PBEsol+DMFT gives the tetragonal RuCo$_2$Ni$_2$Al$_5$(110) surface (P4mm) (thickness t = 4.1 Å) a Sommerfeld constant of 45.65 mJ/(mol K²).

PBEsol+DMFT predicts that rhombohedral Y$_2$IrNi$_3$ (R$\bar{3}$m) has a Sommerfeld constant of 21.546 mJ/(mol K²).

PBEsol+DMFT gives tetragonal PtNi$_4$ (I4/m) (-4.5% uniaxial deformation along [110], cell otherwise fixed) a Sommerfeld constant of 60.00 mJ/(mol K²).

Experiment gives LiAlH4 (P21/c) a heat capacity of 83.2 J/(mol K) (single crystal, 298 K). DFT-r2SCAN predicts that α-lithium aluminum hydride (LiAlH4) has a constant-volume heat capacity (Cv, 50 K) of 11.4 J/(mol K), a constant-volume heat capacity (Cv, 100 K) of 30.0 J/(mol K), a constant-volume heat capacity (Cv, 200 K) of 57.6 J/(mol K), a constant-volume heat capacity (Cv, 298 K) of 76.8 J/(mol K), a constant-volume heat capacity (Cv, 600 K) of 109.8 J/(mol K) and a constant-volume heat capacity (Cv, 1000 K) of 129.6 J/(mol K).

DFT-r2SCAN predicts that cubic La$_3$YO$_6$ (Ia$\bar{3}$) has a vib. entropy (50 K) of 17 J/(mol K), a vib. entropy (100 K) of 63 J/(mol K), a vib. entropy (200 K) of 162 J/(mol K), a vib. entropy (298 K) of 241 J/(mol K), a vib. entropy (600 K) of 401 J/(mol K) and a vib. entropy (1000 K) of 525 J/(mol K).

PBEsol+DMFT predicts that the orthorhombic LuNiAl$_2$(001) surface (Cmcm) (thickness t = 6.8 Å) has a Sommerfeld constant of 7.764 mJ/(mol K²).

PBEsol+DMFT gives rhombohedral NaRuO$_3$ (R$\bar{3}$c) a Sommerfeld constant of 26.820 mJ/(mol K²).

DFT-r2SCAN gives orthorhombic strontium thioaluminate (SrAl2S4) (Fddd) a constant-volume heat capacity (Cv, 50 K) of 35.0 J/(mol K), a constant-volume heat capacity (Cv, 100 K) of 81.2 J/(mol K), a constant-volume heat capacity (Cv, 200 K) of 130.2 J/(mol K), a constant-volume heat capacity (Cv, 298 K) of 150.5 J/(mol K), a constant-volume heat capacity (Cv, 600 K) of 168.0 J/(mol K) and a constant-volume heat capacity (Cv, 1000 K) of 172.2 J/(mol K).

DFT-r2SCAN gives orthorhombic RhPtGe$_2$ (Pmn2$_1$) a ΔE$_{hull}$ of 0.0 meV/atom, an atomization energy per atom of 5.29 eV atom⁻¹, a density of states at the Fermi energy of 0.14 per eV per atom, a Sommerfeld constant without mass enhancement of 1.32 mJ/(mol K²), a calculated density of 11.7 g cm⁻³ and a formation enthalpy with spin-orbit coupling of -0.552 eV atom⁻¹.

DFT-r2SCAN predicts that tetragonal Y$_2$AuO$_4$ (I4/mmm) has a ΔE$_{hull}$ of 234 meV/atom, an atomization energy per atom of 5.92 eV atom⁻¹, a density of states at the Fermi energy of 0.06 per eV per atom, a Sommerfeld constant without mass enhancement of 0.91 mJ/(mol K²), a calculated density of 7.68 g cm⁻³ and a formation enthalpy with spin-orbit coupling of -2.631 eV atom⁻¹.

r2SCAN, quasi-harmonic to first order, at constant pressure, with the electrons' part, if any gives tetragonal Sm$_5$Ir$_2$Tl (I4/mcm) a constant-pressure heat capacity C$_p$ at 300 K computed with the r2SCAN functional of 205.6 J/(mol K).

DFT-r2SCAN predicts that SrIn2Al2 (I4/mmm) has a ΔE$_{hull}$ of 74 meV/atom, an atomization energy per atom of 3.05 eV atom⁻¹, a density of states at the Fermi energy of 0.24 per eV per atom, a Sommerfeld constant without mass enhancement of 2.80 mJ/(mol K²) and a calculated density of 4.86 g cm⁻³.

r2SCAN, harmonic gives tetragonal B2Mo2Tc (P4/mbm, tetragonal) a high-to-low edge ratio of the lowest-lying vibrational band gap at the r2SCAN level (1 if no gap opens) of 1.65, a r2SCAN-calculated energy of zero-point motion of 59.8 meV/atom and a r2SCAN phonon entropy S$_{ph}$(298 K) of 104.0 J/(mol K).

DFT-r2SCAN predicts that PbGe3O8 (Cmmm) has a minimum optical phonon frequency ω$_{min}$ at the Γ point (imaginary modes negative) of 102.1 cm-1, an α$_V$/3 (300 K) of 5.453 ppm/K, a Grüneisen constant γ at 300 K of 1.198, a C$_p$ at 300 K of 217.2 J/(mol K) and a 298.15 K entropy of 195.2 J/(mol K).

DFT-r2SCAN predicts that hexagonal ZrIr$_3$B$_2$ (P6/mmm) has a ΔE$_{hull}$ of 63 meV/atom, an atomization energy per atom of 7.22 eV atom⁻¹, a density of states at the Fermi energy of 0.35 per eV per atom, a Sommerfeld constant without mass enhancement of 4.98 mJ/(mol K²), a calculated density of 14.78 g cm⁻³ and a formation enthalpy with spin-orbit coupling of -0.625 eV atom⁻¹.

PET-MAD, harmonic, on a structure that the potential relaxed and DFT didn't gives ScTi3Sb4 (P-3m1) an ω$_{upper}$/ω$_{lower}$ of the lowest phonon gap (MLIP, 1 if none) of 1.19, a zero-point energy from a machine-learned potential of 28.9 meV/atom and a harmonic lattice entropy at 298 K from ML force field phonons of 282.4 J/(mol K).